Calculated properties

## hexagonal TaW3C4 in P-6m2, no. 187
DFT-r2SCAN results
density: 15.19 g/cm³
energy above competing phases: 118 meV/atom
cohesive energy: 7.98 eV/atom
states at Fermi level: 0.33 per eV per atom